First-principles data

When F10 Mn1 Sr4 (No. 87) is calculated with r²SCAN+U, the hole mass (in the ab plane) is 26 m_e and the hole mass (along c) is 8.7 m_e.